## Ca5YS6 (space group C2/m)
r²SCAN results
elastic constant (C44): 56.4 GPa
elastic constant (C55): 56.1 GPa
elastic constant (C66): 46.7 GPa
elastic constant (C15): -13.3 GPa
elastic constant (C25): 13.7 GPa
elastic constant (C35): 0.1 GPa

## C17H11LaO11 (space group No. 2)
r2SCAN+rVV10 results
elastic constant (C45): -1.1 GPa
elastic constant (C46): 0.2 GPa
elastic constant (C56): -15.6 GPa

## Rh5AuGa4 (space group No. 123)
r²SCAN results
elastic constant (C11): 299 GPa
elastic constant (C12): 157 GPa
elastic constant (C13): 157 GPa
elastic constant (C33): 295 GPa
elastic constant (C44): 88.1 GPa
elastic constant (C66): 86.7 GPa

## CrNiRhIr (space group Pmm2)
r²SCAN results
elastic constant (C11): 430 GPa
elastic constant (C12): 173 GPa
elastic constant (C13): 94.8 GPa
elastic constant (C22): 327 GPa
elastic constant (C23): 160 GPa
elastic constant (C33): 455 GPa

## NaCdP (space group No. 62)
r²SCAN results
elastic constant (C11): 79.7 GPa
elastic constant (C12): 19.9 GPa
elastic constant (C13): 31.6 GPa
elastic constant (C22): 97.8 GPa
elastic constant (C23): 40.9 GPa
elastic constant (C33): 99.6 GPa

## Ru4AuAl5 (space group No. 123)
r²SCAN results
elastic constant (C11): 321 GPa
elastic constant (C12): 157 GPa
elastic constant (C13): 129 GPa
elastic constant (C33): 336 GPa
elastic constant (C44): 103 GPa
elastic constant (C66): 128 GPa

## Zr6TaIn5 (space group No. 65)
r²SCAN results
elastic constant (C44): 77.9 GPa
elastic constant (C55): 85.6 GPa
elastic constant (C66): 42.2 GPa

## LaY2ScSe6 (space group No. 146)
r2SCAN+rVV10 and r2SCAN results
elastic constant (C11): 92.5 GPa
elastic constant (C12): 56.5 GPa
elastic constant (C13): 46.9 GPa
elastic constant (C33): 80.8 GPa
elastic constant (C44): 26.0 GPa
elastic constant (C14): -3.3 GPa

## Y2CoAl3 (space group R-3m)
r²SCAN results
elastic constant (C11): 171 GPa
elastic constant (C12): 49.1 GPa
elastic constant (C13): 41.0 GPa
elastic constant (C33): 168 GPa
elastic constant (C44): 59.7 GPa
elastic constant (C14): -0.1 GPa

## Y6Al3O (space group No. 36)
r²SCAN results
elastic constant (C44): 25.4 GPa
elastic constant (C55): 22.9 GPa
elastic constant (C66): 34.7 GPa

## Ga2TiF8 (space group C2/m)
r2SCAN+U results
remark: elastically unstable
elastic constant (C11): 143 GPa
elastic constant (C12): 11.0 GPa
elastic constant (C13): 43.2 GPa
elastic constant (C22): 172 GPa
elastic constant (C23): 20.4 GPa
elastic constant (C33): 109 GPa

## vaterite-type gadolinium borate (space group No. 15)
r²SCAN results
elastic constant (C46): 2.3 GPa

## C5H4N2O5Pb (space group No. 14)
r2SCAN+rVV10 results
elastic constant (C46): 8.8 GPa

## ordered Sc2AgIn0.5Al0.5 (space group No. 166)
r²SCAN results
elastic constant (C11): 150 GPa
elastic constant (C12): 55.6 GPa
elastic constant (C13): 43.8 GPa
elastic constant (C33): 158 GPa
elastic constant (C44): 34.0 GPa
elastic constant (C14): -18.8 GPa

## YSc2Zr (space group No. 12)
r²SCAN results
elastic constant (C44): 20.2 GPa
elastic constant (C55): 31.7 GPa
elastic constant (C66): 32.1 GPa
elastic constant (C15): 6.5 GPa
elastic constant (C25): -5.1 GPa
elastic constant (C35): -4.9 GPa

## Ag2P2O5F2 (space group C2/c)
r2SCAN+rVV10 results
elastic constant (C46): -1.4 GPa

## 3R-silver indium oxide
r²SCAN results
elastic constant (C11): 182 GPa
elastic constant (C12): 75.5 GPa
elastic constant (C13): 87.1 GPa
elastic constant (C33): 324 GPa
elastic constant (C44): 9.8 GPa
elastic constant (C14): 0.4 GPa

## RuOCl2 (space group Immm)
r2SCAN+rVV10 results
elastic constant (C44): 13.6 GPa
elastic constant (C55): 25.6 GPa
elastic constant (C66): 35.0 GPa

## LaRhIn5 (space group No. 123)
r²SCAN results
elastic constant (C11): 136 GPa
elastic constant (C12): 37.2 GPa
elastic constant (C13): 45.2 GPa
elastic constant (C33): 129 GPa
elastic constant (C44): 38.6 GPa
elastic constant (C66): 39.5 GPa

## wurtz-stannite Cu2CdSiSe4
r²SCAN results
elastic constant (C11): 103 GPa
elastic constant (C12): 52.3 GPa
elastic constant (C13): 43.5 GPa
elastic constant (C22): 97.6 GPa
elastic constant (C23): 40.3 GPa
elastic constant (C33): 125 GPa

## RbSO2Br (space group No. 59)
r2SCAN+rVV10 results
elastic constant (C11): 42.5 GPa
elastic constant (C12): 2.4 GPa
elastic constant (C13): 8.2 GPa
elastic constant (C22): 26.9 GPa
elastic constant (C23): 12.5 GPa
elastic constant (C33): 27.5 GPa

## VNi4P16 (space group No. 15)
r²SCAN results
elastic constant (C11): 278 GPa
elastic constant (C12): 69.3 GPa
elastic constant (C13): 61.0 GPa
elastic constant (C22): 238 GPa
elastic constant (C23): 60.1 GPa
elastic constant (C33): 275 GPa

## La5RuTe4 (space group No. 87)
r2SCAN+rVV10 results
elastic constant (C16): 13.7 GPa

## Na2PdO3 (space group No. 12)
r²SCAN results
elastic constant (C11): 218 GPa
elastic constant (C12): 67.2 GPa
elastic constant (C13): 59.5 GPa
elastic constant (C22): 219 GPa
elastic constant (C23): 59.8 GPa
elastic constant (C33): 163 GPa